* C₆H₈MnO₄S₂ in #18: r²SCAN+rVV10 mass-specific isochoric heat capacity at 298 K 0.876 J/(g K)
* La₂CoAg intermetallic in #11: r²SCAN+rVV10 bulk modulus B 46 GPa